Simulation summary

## Zn4TeS3 in R3m, temperature: 300, grain: 20, mass of: S, mass: 79.0
Boltzmann equation in r²SCAN+rVV10, with S's mass set to 79 results
κ$_{l}$,avg (300 K, BTE, r2SCAN, mass of one element modified): 11.76 W m⁻¹ K⁻¹
largest principal value of the r2SCAN BTE lattice thermal conductivity tensor at room temperature with the mass of one element artificially altered: 12.94 W m⁻¹ K⁻¹
lowest directional κ$_{L}$ at room temperature (r2SCAN, phonon BTE, mass of one element altered): 9.40 W m⁻¹ K⁻¹
κ$_{L}$,max/κ$_{L}$,min at room temperature (r²SCAN, BTE, mass of one element modified): 1.38
isotopically pure average lattice thermal conductivity at room temperature (r2SCAN, BTE, one element's mass changed): 12.27 W m⁻¹ K⁻¹
mean relative phonon linewidth at room temperature (BTE, r2SCAN, one element's mass changed): 0.90 %

## CuAl4As3TeSe in Imm2, temperature: 300, mass of: Se, mass: 127.6
Boltzmann equation in r²SCAN, with Se's mass set to 127.6 results
κ$_{l}$,avg (300 K, BTE, r2SCAN, mass of one element modified): 11.65 W m⁻¹ K⁻¹
largest principal value of the r2SCAN BTE lattice thermal conductivity tensor at room temperature with the mass of one element artificially altered: 14.87 W m⁻¹ K⁻¹
lowest directional κ$_{L}$ at room temperature (r2SCAN, phonon BTE, mass of one element altered): 5.63 W m⁻¹ K⁻¹
κ$_{L}$,max/κ$_{L}$,min at room temperature (r²SCAN, BTE, mass of one element modified): 2.64
isotopically pure average lattice thermal conductivity at room temperature (r2SCAN, BTE, one element's mass changed): 11.91 W m⁻¹ K⁻¹
mean relative phonon linewidth at room temperature (BTE, r2SCAN, one element's mass changed): 0.68 %

## tetragonal MnIrO$_{4}$ in I4$_{1}$md, temperature: 300, mass of: Ir, mass: 54.9
Boltzmann equation in r²SCAN, with Ir's mass set to 54.9 results
remark: without scattering by spins
κ$_{l}$,avg (300 K, BTE, r2SCAN, mass of one element modified): 51.77 W m⁻¹ K⁻¹
largest principal value of the r2SCAN BTE lattice thermal conductivity tensor at room temperature with the mass of one element artificially altered: 65.45 W m⁻¹ K⁻¹
lowest directional κ$_{L}$ at room temperature (r2SCAN, phonon BTE, mass of one element altered): 44.93 W m⁻¹ K⁻¹
κ$_{L}$,max/κ$_{L}$,min at room temperature (r²SCAN, BTE, mass of one element modified): 1.46
isotopically pure average lattice thermal conductivity at room temperature (r2SCAN, BTE, one element's mass changed): 51.88 W m⁻¹ K⁻¹
lattice thermal conductivity along the a axis at room temperature from the Boltzmann transport equation in r2SCAN with the atomic mass of one element changed: 44.93 W m⁻¹ K⁻¹